Computed values

cubic Th (#225) | DFT (r2SCAN) | unit-cell volume (4 atoms): 128.5 Å³ | volume per atom: 32.12 Å³
Sn2GeSe3 (P-3m1) | PET-OMat-S (machine-learned potential) | conventional cell volume (Z = 1): 156.2 Å³
orthorhombic Ag1 Ba1 La1 S3 (#63) | DFT (PBEsol) | volume of the conventional unit cell: 603.3 Å³ | number of atoms in the cell: 24
Ga1 P1 | GFN1-xTB (tight binding) | unit cell volume (8 atoms): 180.3 Å³
orthorhombic Ge2 Li2 O5 (#37) | DFT (r2SCAN) | cell volume V (36 atoms): 451.1 Å³
CaAl2As2 (R-3m) | r²SCAN+rVV10 | volume of the unit cell (hexagonal axes): 345.9 Å³ | number of atoms in the cell: 15
monoclinic F7 Na3 Rh1 (#8) | DFT (r2SCAN) | volume of the unit cell (22 atoms): 295.9 Å³ | volume per atom: 13.45 Å³
monoclinic Al1 Ga1 In2 N6 Sc2 (#6) | DFT (PBE) | cell volume (12 atoms): 135.1 Å³